Computed values

NaSr2Al(CN2)4 (Pban) was studied in HSEsol, where its unit cell volume (Z = 2) equals 419.5 Å³ and its volume per atom equals 13.11 Å³. Within r²SCAN+D3(BJ), BaCdB2O5 (C2) is found to have a unit cell volume (Z = 2) of 244.2 Å³. Within HSE06 hybrid DFT, NbMoAl6 (No. 123) is found to have a unit cell volume (8 atoms) of 122.1 Å³. ScBN2 (No. 156) was studied in DFT (PBEsol), where its unit cell volume equals 39.80 Å³ and its number of formula units Z equals 1.